Computed values

Compound & Space group & Theory & Result \\
\hline
MgLa & P4/nmm & MACE-MPA-0 (machine-learned potential) & unit cell volume (4 atoms) 123.0 Å³; volume per atom 30.75 Å³ \\
Ba1 C4 N4 Pb1 S4 & C2 & PET-OMAD-S (machine-learned potential) & unit cell volume (Z = 2) 556.7 Å³ \\
Sr3Sc2O7 & I4/mmm & r2SCAN meta-GGA & unit cell volume 349.8 Å³; number of formula units Z 2 \\
Ag2 Ca1 S2 & P-3m1 & r2SCAN meta-GGA & unit cell volume 103.6 Å³; number of formula units Z 1 \\